Simulation summary

r2SCAN predicts that Y2CoNiAl4 (No. 38) (remark: metallic, and in good metals electrons carry most of the heat) has a bulk-to-shear modulus ratio of 1.69, a longitudinal speed of sound of 6.05 km/s, a transverse speed of sound of 3.48 km/s, an average sound speed v_avg of 3.86 km/s, a θ_Debye of 441 K and a minimum lattice thermal conductivity of 1.1 W/mK.

r2SCAN predicts that SrCaPd2As2 (No. 164) has a resistivity–mean free path product along the worst axis of 60.8 ×10⁻¹⁶ Ω m².

r2SCAN+rVV10 predicts that amorphous Sn40Ga36Zn24 oxide (remark: a learned potential made the glass) has a dens. of 5.979 g/cm3, a Young's modulus of 121.884 GPa, an avg. CN of cations of 5.185, an average bond length of 1.999 Å and a formation energy per atom of -1.803 eV per atom.

r2SCAN+rVV10 gives RbEuS2 (R-3m) an absorptive part of the interband relative permittivity at 0.5 eV of 2.0, an absorptive part of the interband relative permittivity at 0.75 eV of 2.3, an absorptive part of the interband relative permittivity at 1 eV of 2.1, an absorptive part of the interband relative permittivity at 1.25 eV of 2.1, an absorptive part of the interband relative permittivity at 1.5 eV of 2.3 and an absorptive part of the interband relative permittivity at 2 eV of 1.8.

r2SCAN+rVV10 gives the (111) surface plane of Hf3Ni3Sb4 (No. 220) (without spin polarization) (remark: may be polar) a γ_surf of 1.74 J/m2.

r2SCAN+rVV10 predicts that orthorhombic Ti2Se(010) on an orthorhombic strontium yttrium oxide (100) substrate (remark: this method failed a lab check: work of separation) has a work of separation (WoS) of 1.61 J/m2.

r2SCAN gives VRu5Ga4 (P4/mmm) a partial DOS of V 3d states at E_F per eV and V atom of 0.24, a partial DOS of Ru 4d states at E_F per eV and Ru atom of 0.98, a partial DOS of Ga 4s states at E_F per eV and Ga atom of 0.007 and a partial DOS of Ga 4p states at E_F per eV and Ga atom of 0.11.

r2SCAN gives Lu2RuAgC (No. 123) a ΔH_f of -0.48 eV per atom.

HSE06+BSE predicts that KGaS2 (I4/mcm) has a lowest direct exciton binding energy of 0.603 eV and a real part of the complex refractive index at 589 nm with excitonic effects of 2.308.

r2SCAN+rVV10 gives cubic Nb3Te(110) on a cubic titanium nitride (100) substrate a work of separation (WoS) of 2.95 J/m2, a shortest nearest-neighbour distance across the interface of 2.04 Å and a work function difference (Nb3Te minus TiN) of 0.766 eV.

r2SCAN+rVV10 gives C4H7N3O3 (No. 14) a mean C Bader volume of 9.3 Å3, a mean H Bader volume of 4.8 Å3, a mean O Bader volume of 15.7 Å3 and a mean N Bader volume of 9.9 Å3.

r2SCAN + spin-orbit coupling predicts that holes in gallium(II) sulfide (GaS) (No. 187) has a Seebeck coefficient S at T = 900 K and doping concentration 1e+18 cm⁻³ of 618 uV/K, a Seebeck coefficient S at T = 900 K and doping concentration 1e+19 cm⁻³ of 420 uV/K and a Seebeck coefficient S at T = 900 K and doping concentration 1e+20 cm⁻³ of 224 uV/K.